Calculated properties

1. tetragonal Bi2Pd4Zr3Sb2 [I-42m]: r2SCAN with spin–orbit coupling depth of the split-off band below the valence-band maximum 0.19 eV, energy separation of the spin-split valence bands 9 meV, valence-band spin-splitting constant 0.17 eV Å, energy separation of the spin-split conduction bands 4 meV, conduction-band spin-splitting coefficient α 0.14 eV Å
2. HeZn6O6 [Pm-3]: r2SCAN with spin–orbit coupling depth of the split-off band below the valence-band maximum 0.029 eV, energy separation of the spin-split valence bands 0.00 meV, valence-band spin-splitting constant 0.00 eV Å, energy separation of the spin-split conduction bands 0.00 meV, conduction-band spin-splitting coefficient α 0.00 eV Å
3. cubic AlN [F-43m]: r2SCAN with spin–orbit coupling depth of the split-off band below the valence-band maximum 0.019 eV, energy separation of the spin-split valence bands 0.00 meV, energy separation of the spin-split conduction bands 0.00 meV
4. CuPt-ordered GaAlAs2 [R3m]: r2SCAN with spin–orbit coupling depth of the split-off band below the valence-band maximum 0.31 eV, energy separation of the spin-split valence bands 0.00 meV, energy separation of the spin-split conduction bands 0.00 meV, conduction-band spin-splitting coefficient α 0.17 eV Å
5. cubic YF3 [Pm-3m]: r2SCAN with spin–orbit coupling depth of the split-off band below the valence-band maximum 0.031 eV, energy separation of the spin-split valence bands 0.00 meV, valence-band spin-splitting constant 0.00 eV Å, energy separation of the spin-split conduction bands 0.00 meV, conduction-band spin-splitting coefficient α 0.00 eV Å
6. rhombohedral HfLi8O6 [R-3]: r2SCAN with spin–orbit coupling depth of the split-off band below the valence-band maximum 0.066 eV, energy separation of the spin-split valence bands 0.00 meV, valence-band spin-splitting constant 0.00 eV Å, energy separation of the spin-split conduction bands 0.00 meV, conduction-band spin-splitting coefficient α 0.00 eV Å
7. tetragonal BeZn3Te4 [I-42m]: r2SCAN with spin–orbit coupling depth of the split-off band below the valence-band maximum 0.88 eV, energy separation of the spin-split valence bands 0.00 meV, energy separation of the spin-split conduction bands 8 meV, conduction-band spin-splitting coefficient α 0.25 eV Å
8. 1T-HfSe2 [P-3m1]: r2SCAN with spin–orbit coupling depth of the split-off band below the valence-band maximum 0.54 eV, energy separation of the spin-split valence bands 0.00 meV, valence-band spin-splitting constant 0.00 eV Å, energy separation of the spin-split conduction bands 0.00 meV, conduction-band spin-splitting coefficient α 0.00 eV Å
9. cubic GaAuZr [F-43m]: r2SCAN with spin–orbit coupling depth of the split-off band below the valence-band maximum 0.61 eV, energy separation of the spin-split valence bands 0.00 meV, energy separation of the spin-split conduction bands 0.00 meV, conduction-band spin-splitting coefficient α 0.14 eV Å
10. Ba2HfZrS6 [Fm-3m]: r2SCAN with spin–orbit coupling depth of the split-off band below the valence-band maximum 0.046 eV, energy separation of the spin-split valence bands 0.00 meV, valence-band spin-splitting constant 0.00 eV Å, CB split-off energy 0.13 eV, energy separation of the spin-split conduction bands 0.00 meV
11. cubic BeTe [F-43m]: r2SCAN with spin–orbit coupling depth of the split-off band below the valence-band maximum 0.93 eV, energy separation of the spin-split valence bands 0.00 meV, energy separation of the spin-split conduction bands 0.00 meV
12. HgGa2Se2S2 [C2]: r2SCAN with spin–orbit coupling depth of the split-off band below the valence-band maximum 0.24 eV, energy separation of the spin-split valence bands 0.00 meV, valence-band spin-splitting constant 0.23 eV Å, energy separation of the spin-split conduction bands 0.00 meV, conduction-band spin-splitting coefficient α 0.23 eV Å
13. cubic Hf6CoCl15 [Im-3m]: r2SCAN with spin–orbit coupling depth of the split-off band below the valence-band maximum 0.16 eV, energy separation of the spin-split valence bands 0.00 meV, valence-band spin-splitting constant 0.00 eV Å, CB split-off energy 0.022 eV, energy separation of the spin-split conduction bands 0.00 meV
14. cubic SnCaNaK [F-43m]: r2SCAN with spin–orbit coupling depth of the split-off band below the valence-band maximum 0.31 eV, energy separation of the spin-split valence bands 0.00 meV, energy separation of the spin-split conduction bands 0.00 meV
15. tetragonal AcOBr [P4/nmm]: r2SCAN with spin–orbit coupling depth of the split-off band below the valence-band maximum 0.50 eV, energy separation of the spin-split valence bands 0.00 meV, valence-band spin-splitting constant 0.00 eV Å, energy separation of the spin-split conduction bands 0.00 meV, conduction-band spin-splitting coefficient α 0.00 eV Å